DFT results

Q: What does r²SCAN give for TaNiB [Pnma, orthorhombic]?
A: The modulus of rigidity (G) is 186.8 GPa and the Young's modulus of elasticity is 461 GPa.